Calculated properties

Cs₂Sn₂O₃ (cesium tin oxide) (R3̄m) was studied in r²SCAN, where its bulk modulus B_0 equals 26 GPa.
Li2SrPbBi2 (P-3m1) was studied in GGA-PBEsol, where its bulk modulus B_0 equals 35 GPa.
Ti₃Te (titanium telluride) (P2₁/m) was studied in r²SCAN, where its bulk modulus B_0 equals 98 GPa.
Ca₂V₃O₈ (calcium vanadium oxide) (P6₃) was studied in r2SCAN+U, where its bulk modulus B_0 equals 124 GPa.
ScPt₇Si₂ (scandium platinum silicide) (I4/mmm) was studied in r²SCAN, where its bulk modulus B_0 equals 223 GPa.
Within r²SCAN, V₆IrAl intermetallic (Pm3̄) is found to have a bulk modulus B_0 of 215 GPa.
cubic perovskite NbO₃Sr was studied in r²SCAN, where its bulk modulus B_0 equals 190 GPa.
Ti₄Fe intermetallic (I4/m) was studied in r²SCAN, where its bulk modulus B_0 equals 115 GPa.
NbTiSi (niobium titanium silicide) (I4/mmm) was studied in PET-OMat-S (machine-learned potential), where its bulk modulus B_0 equals 158 GPa.
Within r²SCAN, NbPd₅Ag₂ intermetallic (I4/mmm) is found to have a bulk modulus B_0 of 163 GPa.
Within r²SCAN, Zr₄TiRu₅ intermetallic (P4/mmm) is found to have a bulk modulus B_0 of 198 GPa.
Ag₄ZrS₄ (silver zirconium sulfide) (I4̄2m) was studied in r²SCAN, where its bulk modulus B_0 equals 47 GPa.